Computed values

HfNbIn$_2$ [P4/mmm] was studied in r2SCAN meta-GGA, where its wavelength of the reflectance dip equals 450 nm and its R$_{min}$ at the reflectivity dip equals 42 %.
Nb4Cr5MnFe2 [Amm2] was studied in r2SCAN meta-GGA, where its ω$_p$ equals 1.93 eV, its √⟨v_F²⟩ equals 1.49 ×10⁵ m/s, its ρ$_0$ × λ equals 22.1 ×10⁻¹⁶ Ω m², its smallest intraband plasma frequency equals 1.58 eV, its ħω_p (max) equals 2.18 eV and its electrical resistivity times electron mean free path (ρ·λ) for transport along the best axis equals 19.0 ×10⁻¹⁶ Ω m².
Within HSE06 hybrid DFT, Ba2MnTeO6 [Fm-3m] (+1.5% biaxial strain in the (001) plane) (remark: not the ground state) is found to have a lowest zone-centre optic mode frequency (negative when imaginary) of 84.01 cm⁻¹.
Ca$_2$Ir$_2$Cu [Immm] was studied in r2SCAN meta-GGA, where its interband part of Im ε(ω) at a photon energy of 3 eV equals 11 and its interband part of Im ε(ω) at a photon energy of 5 eV equals 6.2.
A substitutional fluorine impurity at the tellurium site (F$_{Te}$) in KCu$_3$Te$_2$ [C2/m] (4i position, fractional coordinates 0.48, 0, 0.75) was studied in r2SCAN with HSE06 band edges, where its charge-state transition level (+/-) referenced to the VBM equals 0.23 eV and its charge-state transition level (+/-) under the CBM equals 1.13 eV.
Ca$_2$ZnP$_2$ [P2$_1$/c] was studied in r2SCAN meta-GGA, where its V$_{zz}$(Zn) equals 3.83 ×10²¹ V/m², its EFG asymmetry parameter η at the Zn site equals 0.78, its magnitude of the Zn quadrupole coupling constant equals 11.3 MHz and its maximum zinc nuclear quadrupole resonance (NQR) frequency equals 3.10 MHz.
Within r2SCAN+U, perovskite DyMnO$_3$ (at a temperature of 600 K) is found to have a Λ$_{median}$ of heat-carrying phonons of 13 nm, a median speed of heat-carrying phonons of 2.7 km s⁻¹ and a median relaxation time of heat-carrying phonons of 4.1 ps.
O vacancy in Li4UO5 [I4/m] (site 8h at 0.09 0.71 0) was studied in r2SCAN with HSE06 band edges, where its unpaired-electron count n$_{unp}$ at a net charge of +2 equals 0.00 and its unpaired-electron count n$_{unp}$ at a net charge of +1 equals 1.
FrAuBr3 [I4/mmm] was studied in r2SCAN+rVV10, where its energy separation between the two highest valence bands equals 0.75 eV.
Within r2SCAN meta-GGA, SrAuIn [P$\bar{6}$m2] is found to have a magnitude of the In quadrupole coupling constant of 316 MHz and a maximum indium nuclear quadrupole resonance (NQR) frequency of 52.7 MHz.
K$_3$TeS$_2$ [P$\bar{6}$2m] was studied in r2SCAN+rVV10, where its shortest S–S distance equals 2.15 Å, its shortest Te–Te distance equals 2.77 Å and its nearest-neighbour K–S distance equals 3.10 Å.
amorphous La65Nb29Hf6 oxide was studied in r2SCAN with HSE06's shift (remark: a learned potential made the glass), where its calculated optical gap E$_{opt}$ from Tauc extrapolation equals 4.67 eV and its n (λ = 633 nm) equals 2.102.